Calculations on CdS0.25Se0.3125Te0.4375/GaSb on GaSb(110) with HSE06 with spin–orbit coupling yield a ΔE_v (CdS₀.₂₅Se₀.₃₁₂₅Te₀.₄₃₇₅ relative to GaSb) of -1.05 eV, a calculated band gap E_g of CdS₀.₂₅Se₀.₃₁₂₅Te₀.₄₃₇₅ of 1.22 eV and a calculated band gap E_g of GaSb of 0.593 eV. With a dielectric-dependent hybrid with spin–orbit coupling, we obtain for the SrHfO₃/KTa₀.₂₅Nb₀.₇₅O₃ interface, (001) orientation, at the in-plane lattice constant of SrHfO₃ a ΔE_v (SrHfO₃ relative to KTa₀.₂₅Nb₀.₇₅O₃) of -0.695 eV, a calculated band gap E_g of SrHfO₃ of 6.437 eV and a calculated band gap E_g of KTa₀.₂₅Nb₀.₇₅O₃ of 2.838 eV. With HSE06 with spin–orbit coupling, we obtain for the In₀.₅Al₀.₅P/In₀.₁₈₇₅Ga₀.₈₁₂₅As₀.₈₇₅P₀.₁₂₅ interface, (001) orientation, at the in-plane lattice constant of In₀.₁₈₇₅Al₀.₈₁₂₅As a ΔE_v (In₀.₅Al₀.₅P relative to In₀.₁₈₇₅Ga₀.₈₁₂₅As₀.₈₇₅P₀.₁₂₅) of -0.689 eV, a calculated band gap E_g of In₀.₅Al₀.₅P of 2.063 eV and a calculated band gap E_g of In₀.₁₈₇₅Ga₀.₈₁₂₅As₀.₈₇₅P₀.₁₂₅ of 1.051 eV. Calculations on the PbSnO₃/Sr₀.₅Pb₀.₅SnO₃ interface, (001) orientation, at the in-plane lattice constant of Sr₀.₅Pb₀.₅SnO₃ with a dielectric-dependent hybrid with spin–orbit coupling yield a ΔE_v (PbSnO₃ relative to Sr₀.₅Pb₀.₅SnO₃) of 0.150 eV, a calculated band gap E_g of PbSnO₃ of 3.000 eV and a calculated band gap E_g of Sr₀.₅Pb₀.₅SnO₃ of 3.290 eV. With a dielectric-dependent hybrid with spin–orbit coupling, we obtain for the AgNbO₃/CaHfO₃ interface, (001) orientation, at the in-plane lattice constant of KTaO₃ a ΔE_v (AgNbO₃ relative to CaHfO₃) of 1.22 eV, a calculated band gap E_g of AgNbO₃ of 2.24 eV and a calculated band gap E_g of CaHfO₃ of 6.70 eV. With a dielectric-dependent hybrid with spin–orbit coupling, we obtain for the PbZr₀.₅Ti₀.₅O₃/KTaO₃ interface, (001) orientation, at the in-plane lattice constant of KTaO₃ a ΔE_v (PbZr₀.₅Ti₀.₅O₃ relative to KTaO₃) of 1.056 eV, a calculated band gap E_g of PbZr₀.₅Ti₀.₅O₃ of 3.133 eV and a calculated band gap E_g of KTaO₃ of 3.775 eV. With HSE06 with spin–orbit coupling, we obtain for Al0.3125Ga0.6875N/In0.125Al0.875N on GaN(0001) (remark: this method failed a lab check: barrier for holes) a ΔE_v (Al₀.₃₁₂₅Ga₀.₆₈₇₅N relative to In₀.₁₂₅Al₀.₈₇₅N) of 0.242 eV. Calculations on AlP0.8125Sb0.1875/AlAs0.875P0.125 on GaAs(001) with HSE06 with spin–orbit coupling yield a ΔE_v (AlP₀.₈₁₂₅Sb₀.₁₈₇₅ relative to AlAs₀.₈₇₅P₀.₁₂₅) of 0.178 eV, a calculated band gap E_g of AlP₀.₈₁₂₅Sb₀.₁₈₇₅ of 1.522 eV and a calculated band gap E_g of AlAs₀.₈₇₅P₀.₁₂₅ of 1.974 eV. Calculations on the ZnO/Mg₀.₃₇₅Cd₀.₀₆₂₅Zn₀.₅₆₂₅O interface, (0001) orientation, at the in-plane lattice constant of ZnO with HSE06 with spin–orbit coupling (remark: this method failed a lab check: barrier for holes) yield a ΔE_v (ZnO relative to Mg₀.₃₇₅Cd₀.₀₆₂₅Zn₀.₅₆₂₅O) of 0.322 eV. Calculations on the Ba₀.₅Pb₀.₅SnO₃/LaGa₀.₂₅Y₀.₇₅O₃ interface, (001) orientation, at the in-plane lattice constant of Ba₀.₅Pb₀.₅SnO₃ with a dielectric-dependent hybrid with spin–orbit coupling yield a ΔE_v (Ba₀.₅Pb₀.₅SnO₃ relative to LaGa₀.₂₅Y₀.₇₅O₃) of 0.053 eV, a calculated band gap E_g of Ba₀.₅Pb₀.₅SnO₃ of 3.025 eV and a calculated band gap E_g of LaGa₀.₂₅Y₀.₇₅O₃ of 6.381 eV. Calculations on the AlN/Al₀.₄₃₇₅Ga₀.₅₆₂₅N interface, (0001) orientation, at the in-plane lattice constant of GaN with HSE06 with spin–orbit coupling (remark: this method failed a lab check: barrier for holes) yield a ΔE_v (AlN relative to Al₀.₄₃₇₅Ga₀.₅₆₂₅N) of -0.221 eV. Calculations on the In₀.₄₃₇₅Al₀.₅₆₂₅As₀.₅P₀.₅/In₀.₈₇₅Ga₀.₁₂₅P interface, (001) orientation, at the in-plane lattice constant of In₀.₈₇₅Ga₀.₁₂₅P with HSE06 with spin–orbit coupling yield a ΔE_v (In₀.₄₃₇₅Al₀.₅₆₂₅As₀.₅P₀.₅ relative to In₀.₈₇₅Ga₀.₁₂₅P) of 0.000 eV, a calculated band gap E_g of In₀.₄₃₇₅Al₀.₅₆₂₅As₀.₅P₀.₅ of 1.844 eV and a calculated band gap E_g of In₀.₈₇₅Ga₀.₁₂₅P of 1.446 eV.